First-principles data

(NH3OH)2TiF6·2H2O (P2_1/c) / r2SCAN+U+rVV10 / second-order elastic constant C11 35.6 GPa / second-order elastic constant C12 16.3 GPa / second-order elastic constant C13 28.2 GPa / second-order elastic constant C22 61.5 GPa / second-order elastic constant C23 28.3 GPa / second-order elastic constant C33 66.8 GPa
In2Sn3Bi2 (Pnnm) / r2SCAN+rVV10 (remark: elastically unstable) / second-order elastic constant C44 -7.8 GPa / second-order elastic constant C55 3.1 GPa / second-order elastic constant C66 3.7 GPa
yttrium platinum phosphide (Y2Pt6P) (R-3m) / r²SCAN / second-order elastic constant C11 295 GPa / second-order elastic constant C12 127 GPa / second-order elastic constant C13 141 GPa / second-order elastic constant C33 273 GPa / second-order elastic constant C44 50.6 GPa / second-order elastic constant C14 1.4 GPa
lithium terbium oxide (LiTbO2) (Pnma) / r²SCAN / second-order elastic constant C44 51.7 GPa / second-order elastic constant C55 76.5 GPa / second-order elastic constant C66 48.7 GPa
tin telluride (Sn2Te3) (P-1) / r2SCAN+rVV10 / second-order elastic constant C24 -0.4 GPa / second-order elastic constant C25 3.9 GPa / second-order elastic constant C26 -2.1 GPa / second-order elastic constant C34 -8.7 GPa / second-order elastic constant C35 3.8 GPa / second-order elastic constant C36 -1.2 GPa
ZrCu2Zn (Fm-3m) / r²SCAN / second-order elastic constant C11 178 GPa / second-order elastic constant C12 117 GPa / second-order elastic constant C44 68.7 GPa
niobium vanadium carbide (Nb2V2C3) (C2/m) / r²SCAN / second-order elastic constant C46 -26.4 GPa
C14H26N2O8 (C2) / r2SCAN+rVV10 / second-order elastic constant C46 -0.6 GPa